DFT results

We ran DFT-r2SCAN on Cu12ZnGe3 in P4/mmm and found that its energy above the convex hull is 26 meV atom⁻¹, its cohesive energy is 3.73 eV per atom, its DOS(EF) is 0.30 per eV per atom, its bare linear specific-heat coefficient γb is 11.2 mJ/(mol K²) and its theoretical density is 8.86 g/cc.

When Co12 Li2 P7 in P6̄, hexagonal is calculated with DFT-r2SCAN, the energy above the convex hull is 0.0 meV atom⁻¹, the cohesive energy is 4.52 eV per atom, the DOS(EF) is 0.35 per eV per atom, the bare linear specific-heat coefficient γb is 17.4 mJ/(mol K²) and the theoretical density is 6.72 g/cc.

We ran DFT-r2SCAN on N1 Zr2 in P3̄m1, trigonal and found that its energy above the convex hull is 38 meV atom⁻¹, its cohesive energy is 6.73 eV per atom, its DOS(EF) is 0.63 per eV per atom, its bare linear specific-heat coefficient γb is 4.47 mJ/(mol K²) and its theoretical density is 6.65 g/cc.

We ran DFT-r2SCAN on Ga1 Zn11 Zr1 in C2/m, monoclinic and found that its energy above the convex hull is 38 meV atom⁻¹, its cohesive energy is 2.02 eV per atom, its DOS(EF) is 0.24 per eV per atom, its bare linear specific-heat coefficient γb is 7.3 mJ/(mol K²) and its theoretical density is 7.63 g/cc.

We ran DFT-r2SCAN on CaRu2GeN in Cmcm and found that its energy above the convex hull is 0.0 meV atom⁻¹, its cohesive energy is 5.21 eV per atom, its DOS(EF) is 0.51 per eV per atom, its bare linear specific-heat coefficient γb is 6.00 mJ/(mol K²) and its theoretical density is 7.08 g/cc.

We ran DFT-r2SCAN on C1 La2 Ru2 Si2 in C2/m, monoclinic and found that its energy above the convex hull is 0.0 meV atom⁻¹, its cohesive energy is 6.13 eV per atom, its DOS(EF) is 0.38 per eV per atom, its bare linear specific-heat coefficient γb is 6.30 mJ/(mol K²) and its theoretical density is 6.76 g/cc.

We ran DFT-r2SCAN on Ru3 Ta1 V2 in P4/mmm, tetragonal and found that its energy above the convex hull is 47 meV atom⁻¹, its cohesive energy is 6.37 eV per atom, its DOS(EF) is 0.74 per eV per atom, its bare linear specific-heat coefficient γb is 10.50 mJ/(mol K²), its theoretical density is 11.44 g/cc and its formation energy with SOC is -0.337 eV per atom.

When Ag2 Ba1 La1 in P4/mmm, tetragonal is calculated with DFT-r2SCAN, the energy above the convex hull is 23 meV atom⁻¹, the cohesive energy is 3.17 eV per atom, the DOS(EF) is 1.06 per eV per atom, the bare linear specific-heat coefficient γb is 9.96 mJ/(mol K²) and the theoretical density is 6.62 g/cc.

We ran DFT-r2SCAN on In1 Mn1 S3 Zr1 in Cmcm, orthorhombic and found that its energy above the convex hull is 88 meV atom⁻¹, its cohesive energy is 4.55 eV per atom, its DOS(EF) is 0.27 per eV per atom, its bare linear specific-heat coefficient γb is 3.78 mJ/(mol K²) and its theoretical density is 4.58 g/cc.

We ran DFT-r2SCAN on Ag1 Fe2 Pd9 in P4/mmm, tetragonal and found that its energy above the convex hull is 18 meV atom⁻¹, its cohesive energy is 4.21 eV per atom, its DOS(EF) is 0.72 per eV per atom, its bare linear specific-heat coefficient γb is 20.3 mJ/(mol K²) and its theoretical density is 11.05 g/cc.

When Co1 Rh1 V1 in Cm, monoclinic is calculated with DFT-r2SCAN, the energy above the convex hull is 64 meV atom⁻¹, the cohesive energy is 5.18 eV per atom, the DOS(EF) is 0.67 per eV per atom, the bare linear specific-heat coefficient γb is 4.77 mJ/(mol K²) and the theoretical density is 9.38 g/cc.

When Ag3 Mg4 in R3̄, rhombohedral is calculated with DFT-r2SCAN, the energy above the convex hull is 6 meV atom⁻¹, the cohesive energy is 2.39 eV per atom, the DOS(EF) is 0.28 per eV per atom, the bare linear specific-heat coefficient γb is 4.62 mJ/(mol K²) and the theoretical density is 5.40 g/cc.

When Au4 Ga3 Ge1 Y2 in P4̄m2, tetragonal is calculated with DFT-r2SCAN, the energy above the convex hull is 42 meV atom⁻¹, the cohesive energy is 4.04 eV per atom, the DOS(EF) is 0.40 per eV per atom, the bare linear specific-heat coefficient γb is 9.3 mJ/(mol K²), the theoretical density is 10.52 g/cc and the formation energy with SOC is -0.638 eV per atom.

When B2 Fe1 W1 in Pnma, orthorhombic is calculated with DFT-r2SCAN, the energy above the convex hull is 95 meV atom⁻¹, the cohesive energy is 6.50 eV per atom, the DOS(EF) is 0.38 per eV per atom, the bare linear specific-heat coefficient γb is 3.60 mJ/(mol K²), the theoretical density is 11.74 g/cc and the formation energy with SOC is -0.229 eV per atom.

When Hf2 Sc1 in C2/c, monoclinic is calculated with DFT-r2SCAN, the energy above the convex hull is 9 meV atom⁻¹, the cohesive energy is 5.58 eV per atom, the DOS(EF) is 0.79 per eV per atom, the bare linear specific-heat coefficient γb is 5.58 mJ/(mol K²), the theoretical density is 9.75 g/cc and the formation energy with SOC is 0.003 eV per atom.

We ran DFT-r2SCAN on Ga1 Ru1 Zr1 in P6̄2m, hexagonal and found that its energy above the convex hull is 64 meV atom⁻¹, its cohesive energy is 5.59 eV per atom, its DOS(EF) is 0.72 per eV per atom, its bare linear specific-heat coefficient γb is 5.10 mJ/(mol K²) and its theoretical density is 8.64 g/cc.

When Cu7 Pt5 in P2, monoclinic is calculated with DFT-r2SCAN, the energy above the convex hull is 22 meV atom⁻¹, the cohesive energy is 4.79 eV per atom, the DOS(EF) is 0.39 per eV per atom, the bare linear specific-heat coefficient γb is 11.0 mJ/(mol K²), the theoretical density is 14.82 g/cc and the formation energy with SOC is -0.143 eV per atom.

We ran DFT-r2SCAN on Fe1 Ge1 Hf1 in Pnma, orthorhombic and found that its energy above the convex hull is 0.0 meV atom⁻¹, its cohesive energy is 5.53 eV per atom, its DOS(EF) is 0.27 per eV per atom, its bare linear specific-heat coefficient γb is 1.92 mJ/(mol K²), its theoretical density is 10.82 g/cc and its formation energy with SOC is -0.558 eV per atom.

When Mn12 P7 Tm2 in P6̄, hexagonal is calculated with DFT-r2SCAN, the energy above the convex hull is 0.0 meV atom⁻¹, the DOS(EF) is 0.55 per eV per atom, the bare linear specific-heat coefficient γb is 27.1 mJ/(mol K²), the theoretical density is 6.93 g/cc and the μ_net without 4f moments is 0.00 μB per formula unit.

We ran DFT-r2SCAN on Ga4 Mg1 Sn1 in P1̄, triclinic and found that its energy above the convex hull is 113 meV atom⁻¹, its cohesive energy is 2.69 eV per atom, its DOS(EF) is 0.31 per eV per atom, its bare linear specific-heat coefficient γb is 4.32 mJ/(mol K²), its theoretical density is 5.54 g/cc and its formation energy with SOC is 0.034 eV per atom.

When Co1 Ni3 Y2 in R3̄m, rhombohedral is calculated with DFT-r2SCAN, the energy above the convex hull is 61 meV atom⁻¹, the cohesive energy is 4.75 eV per atom, the DOS(EF) is 0.53 per eV per atom, the bare linear specific-heat coefficient γb is 7.50 mJ/(mol K²) and the theoretical density is 7.51 g/cc.

When Y2PtCu3 in Pmm2 is calculated with DFT-r2SCAN, the energy above the convex hull is 71 meV atom⁻¹, the cohesive energy is 4.80 eV per atom, the DOS(EF) is 0.62 per eV per atom, the bare linear specific-heat coefficient γb is 8.70 mJ/(mol K²), the theoretical density is 8.32 g/cc and the formation energy with SOC is -0.523 eV per atom.

We ran DFT-r2SCAN on In1 Ni2 Tb2 in P4/mbm, tetragonal and found that its energy above the convex hull is 28 meV atom⁻¹, its DOS(EF) is 0.59 per eV per atom, its bare linear specific-heat coefficient γb is 6.95 mJ/(mol K²) and its theoretical density is 9.23 g/cc.

When Pt2 Sn2 Sr1 in P2₁/m, monoclinic is calculated with DFT-r2SCAN, the energy above the convex hull is 0.0 meV atom⁻¹, the cohesive energy is 4.80 eV per atom, the DOS(EF) is 0.39 per eV per atom, the bare linear specific-heat coefficient γb is 4.65 mJ/(mol K²), the theoretical density is 10.23 g/cc and the formation energy with SOC is -0.835 eV per atom.